We ran r2SCAN on Ag3GaSr4 in Pmm2 and found that its bulk modulus is 30 GPa.
When Ca2OS in Pmmn is calculated with CHGNet 0.3.0 (machine-learned potential), the bulk modulus is 66 GPa.
When Co3Pd4Ni in Pmm2 is calculated with PET-OMat-S (machine-learned potential), the bulk modulus is 160 GPa.
We ran r²SCAN+U on NiO6SrTe in P312 and found that its bulk modulus is 112 GPa.
When titanium dioxide (TiO2) in Fd-3m is calculated with MACE-MPA-0 (machine-learned potential), the bulk modulus is 80 GPa. In the lab, TiO2 (tetragonal) shows a bulk modulus of 215 GPa (single crystal, adiabatic, ultrasonic).
We ran revPBE on nickel (Ni) in Fm-3m and found that its bulk modulus is 185 GPa. In the lab, it shows a bulk modulus of 186 GPa (isothermal).
We ran r2SCAN on Ca3Cu2O4Cl2 in I4/mmm and found that its bulk modulus is 70 GPa.
We ran MACE-MPA-0 (machine-learned potential) on Cu2ZnSnSe2S2 in Cmm2 and found that its bulk modulus is 59 GPa.
We ran PBEsol on YInSTe in R3m and found that its bulk modulus is 34 GPa.
When AlAuZn in Fddd is calculated with r2SCAN, the bulk modulus is 105 GPa.
We ran r2SCAN on Ge4Mo3Y2 in P21/c and found that its bulk modulus is 151 GPa.
When Ni2Rh7 in P-31m is calculated with r2SCAN, the bulk modulus is 250 GPa.
When Ba3MoO9W in R3c is calculated with PET-OMAD-S (machine-learned potential), the bulk modulus is 75 GPa.
We ran r²SCAN+rVV10 on BaPPt in P21/c and found that its bulk modulus is 75 GPa.
We ran r2SCAN on Mn4RuGa5 in P4/m and found that its bulk modulus is 108 GPa.
When Sc2ZrN3 in C2/m is calculated with r2SCAN, the bulk modulus is 229 GPa.